Task: estimate the DFT-r2SCAN result for Ca₅ZnIn₄ (P4/mmm).
Answer: unit cell volume 275.3 Å³ and number of formula units Z 1

Q: What does DFT-r2SCAN give for Rb₂PbGeBr₆ (P2₁)?
A: The unit cell volume is 743.4 Å³ and the number of atoms in the cell is 20.

Task: estimate the PET-MAD-S 1.6 (machine-learned potential) result for IrSb (P6₃/mmc).
Answer: unit cell volume 78.67 Å³ and number of formula units Z 2

Task: estimate the DFT-PBE result for zinc-blende SiSn.
Answer: unit cell volume 222.9 Å³ and number of formula units Z 4

Q: What does DFT-PBE give for MgCdS₂ (R3m)?
A: The unit cell volume (hexagonal axes) is 293.5 Å³ and the number of formula units Z is 3.

Task: estimate the DFT-PBE result for Tb6Cr16GeSi6 (Fm-3m).
Answer: conventional cell volume 1855 Å³ and number of atoms in the cell 116

Q: What does DFT-r2SCAN give for Al₂SiO₅ (Imm2)?
A: The volume of the conventional unit cell is 229.0 Å³ and the number of atoms in the cell is 16.

Q: What does SevenNet-0 (machine-learned potential) give for RuPdPtNi (Pmmm)?
A: The unit cell volume (Z = 1) is 56.04 Å³.